compound, space group, method, g(EF) [per eV per atom]
ErAgSn, "P63mc, no. 186", r2SCAN meta-GGA, 0.12
MgZr2Co2, "P4/mbm, no. 127", r2SCAN meta-GGA, 1.00
1T-VSeS, -, r2SCAN+rVV10, 0.31
Ca2MnGaO5, Ima2, r2SCAN+U, 0.063
TiVMoRh, "F-43m, no. 216", r2SCAN meta-GGA, 0.39
Ba2PtGe, P21/m, r2SCAN meta-GGA, 0.21
NiPt3Cu4, "Immm, no. 71", r2SCAN meta-GGA, 0.57
Zr2TaAg, "Pmmm, no. 47", r2SCAN meta-GGA, 0.80
Ba12Au5In, Immm, r2SCAN meta-GGA, 0.72
NiGe2, "Fm-3m, no. 225", r2SCAN meta-GGA, 0.34
MnRhGa2, "P4/mmm, no. 123", r2SCAN meta-GGA, 0.45
ScRh3, "I4/mmm, no. 139", r2SCAN meta-GGA, 0.71
NiRhZnGe, "I-4m2, no. 119", r2SCAN meta-GGA, 0.35
NpBeP, P63/mmc, r2SCAN meta-GGA, 0.34
Sc6MgNi2, "Immm, no. 71", r2SCAN meta-GGA, 1.23
Sc2Hf2N3, "C2/m, no. 12", r2SCAN meta-GGA, 0.28
B11 ZrAg, "P4/nmm, no. 129", r2SCAN meta-GGA, 0.32
Sc5Co2, "C2/c, no. 15", r2SCAN meta-GGA, 1.12
La5Bi2Sb2, "Cmce, no. 64", r2SCAN+rVV10, 0.88
LaMg8Sb6, "R-3, no. 148", r2SCAN+rVV10, 0.18
CdSnBi2, I-42d, r2SCAN+rVV10, 0.041
Ti4SnTe8, "F-43m, no. 216", r2SCAN+rVV10, 0.44
RhIrZnIn, F-43m, r2SCAN meta-GGA, 0.28
ScRhIrZn, "Pmmm, no. 47", r2SCAN meta-GGA, 0.36
Sr2Ca2Zn3Si5, "P-6m2, no. 187", r2SCAN meta-GGA, 0.21
Ni6SnSe2, "I4mm, no. 107", r2SCAN meta-GGA, 0.50
GdPt2Si2, "P4/nmm, no. 129", r2SCAN meta-GGA, 0.44
W2Rh3Zn, "P4/mmm, no. 123", r2SCAN meta-GGA, 0.48
Hf3Rh2Ga3, "P-62m, no. 189", r2SCAN meta-GGA, 0.46
MgTa3Ru4, "I4/mmm, no. 139", r2SCAN meta-GGA, 0.43
Pd7Ge, "Fm-3m, no. 225", r2SCAN meta-GGA, 1.21
MgFeO3, "Pnma, no. 62", r2SCAN+U, 0.13